Computed values

[PET-OMat-S (machine-learned potential)] Y₂Ni₃Cu (P6₃/mmc): Voigt–Reuss–Hill shear modulus = 41.53 GPa, VRH Young's modulus = 110.5 GPa, stiffness matrix element C11 = 171.6 GPa, stiffness matrix element C12 = 68.51 GPa, stiffness matrix element C13 = 80.61 GPa, stiffness matrix element C33 = 179.3 GPa
[HSE06] Ca₂GaGeP (P2₁/m): calculated band gap Eg = 0.33 eV
[r2SCAN+U] Fr₂MnV₂O₆Br₂ (Cmm2): CBM effective mass = 22.00 m0
[r2SCAN+U] MnGa₂TeO₈ (Cmmm): magnetization M = 0.00 μ_B/atom
[r2SCAN] La₃O₄At (P4/mmm): m*_DOS (electrons) = 1.4 m0, effective density of states for electrons at T = 300 K = 4.1e+19 per cm³, spacing of the two lowest CBs = 0.84 eV, mh = 2.8 m0, valence band DOS mass = 5.9 m0, effective valence band density of states (300 K) = 3.6e+20 per cm³
[r2SCAN] V₀.₅Nb₀.₅Pt₂ (Immm), random alloy: heat of mixing = 8.1 meV per atom, mixing enthalpy interaction parameter = 0.097 eV per shared site, net spin magnetic moment per atom = 0.00 μ_B/atom, ρ_calc = 16.83 g cm⁻³, excess volume relative to Vegard's law = 0.1 %
[r2SCAN+rVV10] SrMg₂Bi₂ (C2/m): n(Bi 6s) per atom summed over filled states = 1.9, occupied Bi 6s band center relative to the valence band maximum = -10.87 eV, n(Bi 6p) per atom summed over filled states = 4.8, occupied Bi 6p band center relative to the valence band maximum = -2.30 eV
[r2SCAN] Y₂ON (C2/c): Y 4d contribution to N(EF) in states per eV per Y atom = 0.38, O 2p contribution to N(EF) in states per eV per O atom = 0.046, N 2p contribution to N(EF) in states per eV per N atom = 0.051
[r2SCAN+rVV10] MgSbS₂Br (C2/m): electric field gradient (EFG) Vzz at antimony nuclei = -22.7 ×10²¹ V/m², antimony electric field gradient (EFG) asymmetry parameter = 0.08, magnitude of the Sb quadrupole coupling constant = 298 MHz, highest NQR transition frequency for Sb = 89.3 MHz, electric field gradient (EFG) Vzz at bromine nuclei = -9.33 ×10²¹ V/m², bromine electric field gradient (EFG) asymmetry parameter = 0.15
[r2SCAN] As₂₇Ge₁₈Se₅₅ glass (remark: a learned potential made the glass): ε(0) = 10.333
[r2SCAN] Sr₃FeN₃ (Cmcm), T = 600 K: κ_lat (a axis) = 1.8 W/(m·K), lattice thermal conductivity along the b axis = 2.0 W/(m·K), κ_lat (c axis) = 2.4 W/(m·K)
[r2SCAN+rVV10 with HSE06 band edges] BaAg₂SnSeS₃ (P1), S-site F, 1a site (0.56, 0.65, 0.48), most favorable growth conditions for the defect: ΔHf (EF = E_VBM + Eg/2) = 1.52 eV